Simulation summary

[HSE06 with r²SCAN's spin-orbit shift] bilayer with In2Se3-oct on top of phosphorene (remark: unreliable, as it has next to no gap): calculated lower sheet's gap = 1.554 eV, calculated upper sheet's gap = 1.504 eV
[HSE06 with r²SCAN's spin-orbit shift] bilayer with MgPSe3 on top of SnS: calculated lower sheet's gap = 2.13 eV, calculated upper sheet's gap = 3.04 eV
[HSE06 with r²SCAN's spin-orbit shift] bilayer with WSSe on top of MoS2: calculated lower sheet's gap = 2.07 eV, calculated upper sheet's gap = 1.90 eV
[HSE06 with r²SCAN's spin-orbit shift] bilayer with HfS2 on top of MoTe2: calculated lower sheet's gap = 1.37 eV, calculated upper sheet's gap = 2.01 eV
[HSE06 with r²SCAN's spin-orbit shift] bilayer with In2Se3-tet on top of HfSe3: calculated lower sheet's gap = 1.053 eV, calculated upper sheet's gap = 1.504 eV
[HSE06 with r²SCAN's spin-orbit shift] bilayer with PtS2 on top of WSeTe: calculated lower sheet's gap = 1.493 eV, calculated upper sheet's gap = 2.621 eV
[HSE06 with r²SCAN's spin-orbit shift] bilayer with MoSTe on top of Mo0.25W0.75Te2: calculated lower sheet's gap = 1.22 eV, calculated upper sheet's gap = 1.49 eV
[HSE06 with r²SCAN's spin-orbit shift] MoTe2 on ZnPS3: calculated lower sheet's gap = 3.430 eV, calculated upper sheet's gap = 1.367 eV
[HSE06 with r²SCAN's spin-orbit shift] bilayer with Bi2Te3 on top of MoS2: calculated lower sheet's gap = 2.07 eV
[HSE06 with r²SCAN's spin-orbit shift] bilayer with BiOI on top of HfS2: calculated lower sheet's gap = 2.007 eV, calculated upper sheet's gap = 2.015 eV
[HSE06 with r²SCAN's spin-orbit shift] bilayer with ZrSeS on top of ZrSSe: calculated lower sheet's gap = 1.376 eV, calculated upper sheet's gap = 1.376 eV
[HSE06 with r²SCAN's spin-orbit shift] WSe2 on ZrNI: calculated lower sheet's gap = 1.168 eV, calculated upper sheet's gap = 1.720 eV